We ran WC on β-NiMn and found that its volume of the unit cell (2 atoms) is 23.71 Å³. When Mg₂Sc₄Sn₃Si (space group Amm2, no. 38) is calculated with r2SCAN meta-GGA, the volume of the unit cell is 442.9 Å³, the number of formula units Z is 2 and the volume per atom is 22.15 Å³. We ran SevenNet-0 (machine-learned potential) on Ag3RuF7 (space group Cm) and found that its volume of the unit cell is 345.2 Å³ and its number of atoms in the cell is 22. When Cu₂NiMn₃O₈ (space group Cm, no. 8) is calculated with r2SCAN+U, the volume of the unit cell is 291.2 Å³ and the number of atoms in the cell is 28. We ran MACE-MPA-0+D3(BJ) (machine-learned potential) on Ba₂Y₂Sn₂O (space group I4/mmm, no. 139) and found that its volume of the unit cell (Z = 2) is 411.6 Å³. We ran PET-MAD-S 1.6 (machine-learned potential) on Cs₂ZnF₄ (space group I4/mmm, no. 139) and found that its volume of the unit cell is 263.8 Å³ and its number of formula units Z is 2. We ran GGA-PBE on CuPt-ordered GaAlAs2 (space group R3m) and found that its volume of the unit cell (hexagonal axes, 12 atoms) is 285.4 Å³. When SnBi (space group I-4m2, no. 119) is calculated with r2SCAN+rVV10, the volume of the unit cell is 121.4 Å³, the number of atoms in the cell is 4 and the volume per atom is 30.35 Å³. When La4CuGe8 (space group Pmm2) is calculated with r2SCAN meta-GGA, the volume of the unit cell is 305.6 Å³ and the number of formula units Z is 1. We ran DFT-LDA on AlBP₂ (space group R3m, no. 160) and found that its volume of the unit cell (hexagonal axes, Z = 3) is 187.7 Å³. We ran BEEF-vdW on TiPtGa (space group P6₃/mmc, no. 194) and found that its volume of the unit cell is 93.89 Å³ and its number of atoms in the cell is 6. We ran PET-OMat-S (machine-learned potential) on Cd₂SSe (space group P3m1, no. 156) and found that its volume of the unit cell is 335.9 Å³ and its number of formula units Z is 3.